1. Ti3SnO8 (P2), interstitial Ag: r2SCAN meta-GGA (remark: with one Ti atom pushed out of its site) Ag binding energy (one added atom) -3.72 eV, change in cell volume induced by one extra silver atom 22.8 Å³